First-principles data

* rock-salt scandium mononitride: SCAN unit cell volume (Z = 4) 90.74 Å³, volume per atom 11.34 Å³
* W2Mo2CrC5 (Amm2, No. 38): GGA-PBEsol unit cell volume 196.7 Å³, number of formula units Z 2, volume per atom 9.835 Å³
* CaNH (calcium imide) (Pnma, No. 62): r²SCAN volume of the unit cell 136.7 Å³, number of formula units Z 4
* MnFeCo2 (Fm-3m, No. 225): r²SCAN volume of the unit cell (Z = 4) 184.0 Å³